RbCrF<sub>4</sub> in P4/mbm by r2SCAN → unit cell volume (12 atoms) 178.3 Å³, volume per atom 14.86 Å³
Co<sub>3</sub>Rh<sub>5</sub> in P4/mmm by PBEsol → volume of the unit cell (8 atoms) 99.05 Å³, volume per atom 12.38 Å³
CaLaSe2 in P4/mmm by r2SCAN → unit-cell volume (4 atoms) 109.9 Å³, volume per atom 27.48 Å³
PtS2 in P63/mmc by LDA → cell volume 101.6 Å³, number of atoms in the cell 6
BaCa3Al2Nb2O12 in I4mm by PBEsol → cell volume 471.9 Å³, number of formula units Z 2
Cs2AgTiF6 in Fm-3m by PBE → unit-cell volume 742.9 Å³, number of formula units Z 4, volume per atom 18.57 Å³
RuCu<sub>2</sub>Al<sub>3</sub> in P4/mmm by r2SCAN → volume of the conventional unit cell (Z = 1) 78.52 Å³, volume per atom 13.09 Å³
C11b NbSi<sub>2</sub> in I4/mmm by LDA → cell volume V (Z = 2) 85.49 Å³
CsInO<sub>2</sub> in Pna2<sub>1</sub> by r2SCAN → unit-cell volume 342.6 Å³, number of atoms in the cell 16, volume per atom 21.41 Å³
NbRuB in Pmma by r2SCAN → cell volume 218.9 Å³, number of atoms in the cell 18
Ba<sub>3</sub>Ca(CN<sub>2</sub>)N<sub>2</sub> in Pnma by r2SCAN → unit-cell volume 744.8 Å³, number of atoms in the cell 36
CuPtNiAl<sub>3</sub> in Amm2 by PBEsol → conventional cell volume 156.1 Å³, number of atoms in the cell 12
ScZr3N4 in Pm-3m by OFR2 → volume of the conventional unit cell (Z = 1) 94.07 Å³
CaTi2O4-type MgCr<sub>2</sub>O<sub>4</sub> by r²SCAN+U → volume of the unit cell (28 atoms) 262.4 Å³, volume per atom 9.370 Å³
TiRuCu4 in F-43m by HSE12 → unit cell volume (24 atoms) 303.0 Å³, volume per atom 12.63 Å³
Sr<sub>4</sub>Nd<sub>4</sub>N<sub>2</sub>H<sub>7</sub>F<sub>7</sub> in F-43m by r2SCAN → unit cell volume 1476 Å³, number of formula units Z 4